Computed values

Calculations on a neutral Sn vacancy (site 3 of 3) in LaTa6Sn6 in P6/mmm (26-atom cell) with r²SCAN+SOC yield a DOS near EF (about ±0.4 eV) of 0.422 states/eV per atom.
Calculations on Nb6C5P in P-31m with LDA (VWN) yield a DOS near EF (about ±0.4 eV) of 0.485 states/eV per atom.
With LDA, we obtain for UCo2Ni2In in Pm a DOS near EF (about ±0.4 eV) of 1.256 states/eV per atom.
With SCAN+rVV10, we obtain for AuBiSbF12 in P1 a DOS near EF (about ±0.4 eV) of 0.169 states/eV per atom.
With optB88-vdW, we obtain for ZrNbTi2Ge2 in I4mm a DOS near EF (about ±0.4 eV) of 0.771 states/eV per atom.
Calculations on Zr4Pt7Ge6 in Im-3m with WC yield a DOS near EF (about ±0.4 eV) of 0.735 states/eV per atom.
Calculations on Ni6In2Sn3Sb in Pmm2 with vdW-DF2 yield a DOS near EF (about ±0.4 eV) of 0.696 states/eV per atom.
With HSE12, we obtain for Ti3WO8 in Immm a DOS near EF (about ±0.4 eV) of 0.041 states/eV per atom, a spin polarization near the Fermi level of 81.58 % and a maximum local spin moment of 0.939 μ_B.
Calculations on Au3InSbBi in P2_1/m with HLE17 yield a DOS near EF (about ±0.4 eV) of 0.416 states/eV per atom.
With HSE, we obtain for ZrAl2 in P6/mmm a DOS near EF (about ±0.4 eV) of 0.350 states/eV per atom and a maximum phonon frequency at Γ (simulation cell) of 414.4 cm^-1.
Calculations on Ba3NbFe2S9 in P-3m1 (at 0.5 GPa) with OFR2 yield a DOS near EF (about ±0.4 eV) of 0.553 states/eV per atom, a spin polarization near the Fermi level of -33.70 % and a maximum local spin moment of 3.087 μ_B.
Calculations on La2Cu6P3 in P31m with HSE yield a DOS near EF (about ±0.4 eV) of 0.346 states/eV per atom.
With GGA-PBEsol, we obtain for a neutral missing copper atom in Ni2CuAl3 in P2_1/m (24-atom cell) a DOS near EF (about ±0.4 eV) of 0.320 states/eV per atom.
Calculations on Sr3Mg2 in P4/mmm with r²SCAN yield a DOS near EF (about ±0.4 eV) of 0.954 states/eV per atom.
Calculations on GaSb in Pa-3 (-1.6% biaxial strain in the (111) plane) with HSE yield a DOS near EF (about ±0.4 eV) of 0.088 states/eV per atom.
Calculations on La4Zn4Al3In in Pm with HSE yield a DOS near EF (about ±0.4 eV) of 0.442 states/eV per atom.